First-principles data

[Stillinger-Weber (force field)] CdSSeZn (#6): cell volume V = 189.5 Å³, number of formula units Z = 2